Simulation summary

Task: estimate the r²SCAN+rVV10 result for cubic ScPd₃(111) grown on cubic Ir(111).
Answer: work of separation 4.60 J/m², shortest distance across 2.76 Å and contact potential -1.06 eV

Q: What does r²SCAN+rVV10 give for P63/mmc Ti2AlN(0001) on R-3m As(0001)?
A: The work of separation is 2.37 J/m², the shortest distance across is 2.43 Å and the contact potential is 0.538 eV.

Q: What does r²SCAN+rVV10 give for cubic TaC(100) grown on rhombohedral CaCN₂(01-12) (remark: this method failed a lab check: work of separation)?
A: The work of separation is 0.80 J/m².

Task: estimate the r²SCAN+rVV10 result for tetragonal ZrO₂(001) grown on cubic ZnSe(100).
Answer: work of separation 0.431 J/m², shortest distance across 2.04 Å and interface dipole -0.787 eV

Q: What does r²SCAN+rVV10 give for orthorhombic V₃B₄(110) grown on zinc-blende BeTe(110) (remark: this method failed a lab check: work of separation)?
A: The work of separation is 1.24 J/m².

Task: estimate the r²SCAN+rVV10 result for fluorite CaF₂(111) grown on orthorhombic InVO₄(010).
Answer: work of separation 0.68 J/m², shortest distance across 2.07 Å and interface dipole -1.49 eV

Task: estimate the r²SCAN+rVV10 result for rock-salt MgO(100) grown on rhombohedral LiRhO₂(10-14).
Answer: work of separation 2.77 J/m², shortest distance across 2.07 Å and interface dipole -0.725 eV

Task: estimate the r²SCAN+rVV10 result for orthorhombic ScSi(111) grown on tetragonal HfO₂(100) (remark: this method failed a lab check: work of separation).
Answer: work of separation 1.39 J/m²

Q: What does r²SCAN+rVV10 give for tetragonal CdZnTe₂(112) [zincblende (110)] grown on tetragonal InGaSb₂(112) [zincblende (110)], coincidence cell 2?
A: The work of separation is 0.96 J/m², the shortest distance across is 2.62 Å and the interface dipole is 0.10 eV.

Q: What does r²SCAN+rVV10 give for Fm-3m SnTe(100) on Pmc21 AlInN2(010) [wurtzite (10-10)]?
A: The work of separation is 1.29 J/m², the shortest distance across is 2.12 Å and the interface dipole is 0.43 eV.

Task: estimate the r²SCAN+rVV10 result for Pca21 HfO2(100) on Fm-3m SrO(100).
Answer: work of separation 1.53 J/m², shortest distance across 2.13 Å and interface dipole 2.96 eV

Q: What does r²SCAN+rVV10 give for cubic TiN(100) grown on tetragonal BaZrN₂(001), coincidence cell 2 (remark: this method failed a lab check: work of separation)?
A: The work of separation is 0.625 J/m².

Q: What does r²SCAN+rVV10 give for cubic CaO(100) grown on tetragonal BaAl₂Te₄(100)?
A: The work of separation is 0.238 J/m², the shortest distance across is 3.33 Å and the interface dipole is -0.118 eV.

Task: estimate the r²SCAN+rVV10 result for orthorhombic ZrGeTe₄(010) grown on sulvanite-type Cu₃VSe₄(110).
Answer: work of separation 0.415 J/m², shortest distance across 2.56 Å and interface dipole 0.0897 eV

Q: What does r²SCAN+rVV10 give for cubic ScB₁₂(111) grown on rhombohedral Ga₂O₃(0001) (remark: this method failed a lab check: work of separation)?
A: The work of separation is 2.00 J/m².

Q: What does r²SCAN+rVV10 give for InSe(0001) (P6₃/mmc) grown on orthorhombic Ag₃PSe₄(010)?
A: The work of separation is 0.251 J/m², the shortest distance across is 3.51 Å and the interface dipole is -0.0950 eV.

Q: What does r²SCAN+rVV10 give for cubic YP(100) grown on sillenite Bi₁₂GeO₂₀(110) (remark: this method failed a lab check: work of separation)?
A: The work of separation is 0.87 J/m².

Task: estimate the r²SCAN+rVV10 result for cubic BaSe(100) grown on cubic CsPbF₃(100).
Answer: work of separation 0.659 J/m², shortest distance across 2.70 Å and interface dipole 1.63 eV

Task: estimate the r²SCAN+rVV10 result for a Cu₃Au(111)/LaInO₃(100) stack (remark: this method failed a lab check: a work of adhesion's change between two substrates).
Answer: work of separation 1.30 J/m², work of adhesion (at most twice the metal's surface energy) 1.30 J/m² and contact angle 102 degrees

Task: estimate the r²SCAN+rVV10 result for fcc Pt(111) grown on monoclinic AlNbO₄(20-1), coincidence cell 3 (remark: this method failed a lab check: work of separation).
Answer: work of separation 0.817 J/m²

Task: estimate the r²SCAN+rVV10 result for a Ru(0001)/LiF(110) stack (remark: this method failed a lab check: a work of adhesion's change between two substrates).
Answer: work of separation 0.61 J/m², work of adhesion (at most twice the metal's surface energy) 0.61 J/m² and contact angle 144 degrees

Task: estimate the r²SCAN+rVV10 result for tetragonal SnO(001) grown on hexagonal GaN(11-20).
Answer: work of separation 0.84 J/m², shortest distance across 2.73 Å and interface dipole -1.09 eV

Q: What does r²SCAN+rVV10 give for I4/mmm Ca2ZnN2(001) on P-4m2 AlInP2(001) [zincblende (100)]?
A: The work of separation is 1.07 J/m², the shortest distance across is 2.17 Å and the interface dipole is -2.45 eV.

Task: estimate the r²SCAN+rVV10 result for tetragonal V₃B₂(110) grown on orthorhombic InOF(101) (remark: this method failed a lab check: work of separation).
Answer: work of separation 3.58 J/m²